Calculated properties

sodium cobalt iron oxide (Na3CoFeO4) [C2, monoclinic] by DFT (r2SCAN) -> cell volume V (Z = 4) 446.4 Å³
Ni6Cu2Zn intermetallic [Fmmm, orthorhombic] by DFT (r2SCAN) -> conventional cell volume (36 atoms) 393.9 Å³
Cu2FeS6 [Pnnm] by DFT-PBE -> unit cell volume (18 atoms) 283.7 Å³
TaVO5 [I4mm] by PET-OMAD-S (machine-learned potential) -> volume of the conventional unit cell (14 atoms) 237.3 Å³, volume per atom 16.95 Å³